Calculated properties

r²SCAN+U gives monoclinic Co3 Li7 O10 (C2/m, #12) a density of 3.99 g/cm³, an energy above competing phases of 49 meV/atom and a states at Fermi level of 0.19 per eV per atom.
r2SCAN predicts that half-Heusler ZrPdPb (F-43m) has a density of 10.07 g/cm³, an energy above competing phases of -106 meV/atom and a cohesive energy of 4.84 eV/atom.
r²SCAN+U gives tetragonal Co1 Mn1 O6 Te1 (P-42₁m, #113) a density of 5.91 g/cm³ and an energy above competing phases of 27 meV/atom.
r²SCAN+rVV10 gives hexagonal B4 P3 Ti1 V4 (P-6m2, #187) a density of 5.10 g/cm³, an energy above competing phases of 18 meV/atom, a cohesive energy of 5.96 eV/atom and a states at Fermi level of 0.31 per eV per atom.
r²SCAN+U gives tetragonal Fe1 Mo2 O6 (P-42₁m, #113) a density of 5.70 g/cm³ and an energy above competing phases of 11 meV/atom.
r2SCAN predicts that orthorhombic Ir1 Mg1 Si1 (Pnma, #62) has a density of 8.81 g/cm³, a cohesive energy of 5.26 eV/atom and a states at Fermi level of 0.35 per eV per atom.
r²SCAN+rVV10 predicts that CsIO3 (R3m) has a density of 5.19 g/cm³, an energy above competing phases of -89 meV/atom and a cohesive energy of 3.25 eV/atom. Experiment gives CsIO3 (phase not stated) a density of 4.85 g/cm³ (298 K).
r²SCAN+U gives rhombohedral F3 Li1 Mn1 (R3m, #160) a density of 3.44 g/cm³ and an energy above competing phases of 79 meV/atom.
r²SCAN+rVV10 predicts that orthorhombic K1 Po3 Sr1 (Cmcm, #63) (no spin) has a density of 5.89 g/cm³, a cohesive energy of 2.95 eV/atom and a states at Fermi level of 0.371 per eV per atom.
r2SCAN gives orthorhombic osmium disilicide (Cmce, #64) a density of 9.66 g/cm³, an energy above competing phases of -105 meV/atom and a cohesive energy of 6.30 eV/atom. Experimentally, it has a density of 9.66 g/cm³ (orthorhombic, X-ray density, X-ray diffraction).
PBE gives tetragonal Hg2 Rh1 (P4/mmm, #123) a density of 12.70 g/cm³, a cohesive energy of 2.04 eV/atom and a states at Fermi level of 0.35 per eV per atom.
r2SCAN gives TlAlF4 (P4/mmm) a density of 6.06 g/cm³ and an energy above competing phases of 7 meV/atom. Experiment gives it a density of 6.09 g/cm³ (tetragonal).
r²SCAN+rVV10 gives monoclinic N2 S3 Sm4 (C2/m, #12) a density of 5.94 g/cm³ and an energy above competing phases of -12 meV/atom.
r²SCAN+D4 predicts that rhombohedral tetraphosphorus decasulfide (R-3, #148) has a density of 1.97 g/cm³ and an energy above competing phases of 7 meV/atom. In the lab, P4S10 (P4S10, P-1) shows a density of 2.09 g/cm³.
r²SCAN+U+rVV10 gives MnZrBr6 (R3) a density of 4.33 g/cm³ and an energy above competing phases of -6 meV/atom.
r²SCAN+U predicts that orthorhombic Co3 K1 O4 (Pmn2₁, #31) has a density of 4.35 g/cm³.
r²SCAN+U gives rhombohedral Co1 F6 Ge1 (R-3, #148) a density of 4.29 g/cm³ and an energy above competing phases of -97 meV/atom.
r2SCAN gives Sc2OsIr (P4/mmm) a density of 11.91 g/cm³, a cohesive energy of 6.59 eV/atom and a states at Fermi level of 0.54 per eV per atom.
r2SCAN predicts that CsSbF6 (P-31c) has a density of 3.09 g/cm³ and a cohesive energy of 3.83 eV/atom.
r2SCAN gives cubic Cu4 In1 Sn1 (F-43m, #216) a density of 9.02 g/cm³, an energy above competing phases of 54 meV/atom, a cohesive energy of 3.50 eV/atom and a states at Fermi level of 0.22 per eV per atom.
PBE predicts that hexagonal B2 Er1 Rh3 (P6/mmm, #191) has a density of 10.47 g/cm³ and a states at Fermi level of 0.37 per eV per atom.
r2SCAN gives MgZnO2 (R-3m) a density of 5.32 g/cm³.
r²SCAN+rVV10 predicts that monoclinic Bi1 Rb1 (P2₁/c, #14) has a density of 5.53 g/cm³, an energy above competing phases of -26 meV/atom and a cohesive energy of 2.17 eV/atom.
r2SCAN gives La6Co13Pb (I4/mcm) a density of 7.84 g/cm³, an energy above competing phases of 14 meV/atom, a cohesive energy of 4.51 eV/atom and a states at Fermi level of 0.63 per eV per atom.